Computed values

## half-Heusler YPdSb [F-43m]
M06 results
calculated band gap: 1.1 eV